First-principles data

| formula | space group | method | result |
|---|---|---|---|
| LN-type TiZnO3 | - | r2SCAN | conventional cell volume (hexagonal axes, Z = 6) 307.8 Å³ |
| WO3 | P4/nmm | PBE | unit cell volume 113.9 Å³; number of atoms in the cell 8 |
| IrBa2 | P63mc, hexagonal | PET-OMat-S (machine-learned potential) | unit cell volume (Z = 2) 262.7 Å³; volume per atom 43.79 Å³ |
| SnGe3Se3Te | Pm, monoclinic | r²SCAN+rVV10 | volume of the unit cell 207.5 Å³; number of formula units Z 1 |
| Sn | P63/mmc, hexagonal | PET-OMat-S (machine-learned potential) | conventional cell volume (8 atoms) 294.4 Å³; volume per atom 36.80 Å³ |
| Sr2CO6Se | Pm, monoclinic | PBEsol | cell volume V 139.9 Å³; number of formula units Z 1 |
| InNiRh2B | P4/mmm, tetragonal | r2SCAN | conventional cell volume 65.62 Å³; number of atoms in the cell 5 |
| Zn2CdMgO4 | P4mm, tetragonal | PBE+D3 | conventional cell volume 87.30 Å³; number of formula units Z 1; volume per atom 10.91 Å³ |
| GaCd2AgS4 | Pmn21, orthorhombic | PBEsol | unit-cell volume 366.6 Å³; number of formula units Z 2; volume per atom 22.91 Å³ |
| IrBa2O3 | Immm, orthorhombic | r2SCAN | unit-cell volume (Z = 2) 209.4 Å³ |
| Ta2Ti2O9 | C2/m, monoclinic | r2SCAN | unit cell volume (26 atoms) 369.2 Å³ |
| LiTiF4 | I41md | r²SCAN+rVV10 | conventional cell volume 265.2 Å³; number of atoms in the cell 24 |
| Mo2NbO8 | P-3m1, trigonal | r2SCAN | cell volume V 177.0 Å³; number of formula units Z 1; volume per atom 16.09 Å³ |
| In7PAs4Sb2 | R3m, rhombohedral | r²SCAN+D3(BJ)-ATM | volume of the conventional unit cell (hexagonal axes, Z = 3) 1243 Å³ |
| In3Ni2 | P-3m1, trigonal | r2SCAN | unit-cell volume 87.97 Å³; number of formula units Z 1 |
| Mo6V3In2S18 | P-1, triclinic | r2SCAN | cell volume V 630.8 Å³; number of formula units Z 1 |
| Zr3Si3N8 | R3, rhombohedral | MACE-MPA-0+D3(BJ) (machine-learned potential) | unit cell volume (hexagonal axes, Z = 3) 485.6 Å³; volume per atom 11.56 Å³ |
| MgVGe | P4/nmm | PBEsol | conventional cell volume (Z = 2) 98.27 Å³ |
| Sn2La3Ca | Ibam, orthorhombic | r2SCAN | conventional cell volume 816.5 Å³; number of formula units Z 4; volume per atom 34.02 Å³ |
| ZnMg5S3Se3 | R3, rhombohedral | MACE-MPA-0 (machine-learned potential) | volume of the conventional unit cell (hexagonal axes, Z = 3) 884.5 Å³; volume per atom 24.57 Å³ |
| LaYSi2O7 | C2, monoclinic | SevenNet-0 (machine-learned potential) | unit-cell volume (Z = 2) 310.6 Å³ |
| Ta3SiC2S4 | P-3m1, trigonal | r²SCAN+rVV10 | conventional cell volume (10 atoms) 156.1 Å³ |
| CsCl-type LaSb | - | LAK | unit cell volume (Z = 1) 65.35 Å³ |
| Nb2K3AsSe11 | Cc, monoclinic | revPBE | cell volume (Z = 4) 2261 Å³ |